DFT results

compound & symmetry & functional & remark & result \\
\hline
molysite (FeCl3) & R-3 & LDA & not the ground state & magnetic moment per formula unit 5.00 μB \\
Al$_{2}$BiP & I$\bar{4}$2d, #122 & r²SCAN+rVV10 & - & net moment 0.00 μB/formula unit \\
TcFe$_{5}$Al$_{4}$ & P4/mmm, #123 & r²SCAN & - & magnetic moment 0.00 μB per formula unit \\
Zr(HPO$_{3}$)$_{2}$ (zirconium phosphite) & P$\bar{3}$, #147 & r²SCAN+rVV10 & - & total magnetic moment 0.00 μB/formula unit \\
TmCu3S3 & R-3, rhombohedral & HSE06 & 4f moments left out & total spin moment 0.00 μB per formula unit \\
KIrTeO$_{6}$ & Imma, #74 & r²SCAN & - & magnetic moment 0.00 μB/formula unit \\
Sc5Ga3 & P63/mcm & RPBE & - & net moment 0.00 μB/formula unit \\
RbCr(SO$_{4}$)$_{2}$ & C2/m, #12 & r²SCAN & - & magnetic moment 0.00 μB per formula unit \\
NiGaSn & F$\bar{4}$3m, #216 & PBEsol & - & magnetic moment per formula unit 0.00 μB \\
V$_{2}$ReAl$_{2}$Si$_{4}$ & C222, #21 & r²SCAN & - & total spin moment per formula unit 0.00 μB \\
Re$_{6}$OsPt & P$\bar{6}$m2, #187 & PBEsol & - & net moment per formula unit 0.00 μB \\
CsVSiO4 & P63 & r²SCAN & another spin order may be lower & magnetic moment 2.00 μB per formula unit \\
LiRuC2O6 & R-3 & PBEsol+SOC & another spin order may be lower & total magnetic moment 0.94 μB/formula unit \\
Li$_{4}$MnVAs$_{3}$O$_{12}$ & P1, #1 & SOGGA & another spin order may be lower & total magnetic moment 7.00 μB/formula unit \\
BaCaCoWO$_{6}$ & F$\bar{4}$3m, #216 & PBEsol & another spin order may be lower & net magnetic moment per f.u. 3.0 Bohr magnetons \\
Sc$_{2}$Ti$_{2}$O$_{7}$ & C2/m, #12 & HSE06 & - & magnetic moment per formula unit 0.00 μB \\
CdSiAs2 & C222 & r²SCAN+rVV10 & - & total magnetic moment 0.00 μB per formula unit \\
RbSmTe$_{2}$ & R$\bar{3}$m, #166 & WC & other calculations of this phase find no net moment & net magnetic moment 5.04 μB/formula unit \\
Ca$_{2}$NiO$_{4}$ & Fd$\bar{3}$m, #227 & r²SCAN & another spin order may be lower & total spin moment 4.00 μB/formula unit \\
Ba3BiO & Pm-3m & r²SCAN & - & total magnetic moment 0.00 μB per formula unit \\
LuScFe3Co & R3m & r²SCAN & - & magnetic moment 6.88 μB per formula unit \\
Mg$_{2}$Co$_{3}$O$_{5}$ & Imm2, #44 & r²SCAN & another spin order may be lower & total spin moment per formula unit 9.0 μB \\
MnFeGaAs & P2$_{1}$, #4 & PBEsol & another spin order may be lower & magnetic moment per formula unit 3.01 μB \\
Pt$_{2}$Te$_{3}$ & P$\bar{3}$m1, #164 & optB86b-vdW & - & net magnetic moment 0.00 μB/formula unit \\
NbCrMo$_{4}$N$_{6}$ & P3m1, #156 & PBEsol & - & total magnetic moment 0.00 μB per formula unit \\
Mg5B6O2 & R-3m & r²SCAN & - & net magnetic moment 0.00 μB per formula unit \\
MnPd$_{5}$S & P4/mmm, #123 & r²SCAN+rVV10 & - & net moment per formula unit 0.00 μB \\
Sn$_{7}$SiO$_{16}$ & C2, #5 & r²SCANh & - & magnetic moment 0.00 μB per formula unit \\
alpha-lithium orthoborate & - & r²SCAN+rVV10 & - & total magnetic moment per formula unit 0.00 μB \\
AgVI4 & C2 & HLE16 & - & total magnetic moment 0.00 μB/formula unit \\
CaCu3O4 & Pm-3n & r²SCAN+U & - & magnetic moment 0.00 μB per formula unit \\
Mn$_{3}$Ni$_{3}$Sn$_{2}$ & Pm, #6 & PBE & another spin order may be lower & magnetic moment 4.45 μB/formula unit \\